First-principles data

| Compound | Symmetry | Functional | Result |
|---|---|---|---|
| PtSb₃Zr₅ | P6₃/mcm | DFT (r2SCAN) | volume 21.3 Å³ per atom |
| CO₂Zr₆ | P3̄1m | DFT (r2SCAN) | D(EF) 0.82 per eV per atom |
| C7H12N4O5 | P21 | r2SCAN+rVV10 | average Bader volume per C atom 6.4 Å3; average Bader volume per H atom 4.7 Å3; average Bader volume per O atom 15.3 Å3; average Bader volume per N atom 13.5 Å3 |
| C2/m CuAl(001) on Fm-3m RbBr(110) | - | r2SCAN+rVV10 | shortest film–substrate distance 2.52 angstrom; interfacial dipole 1.59 eV |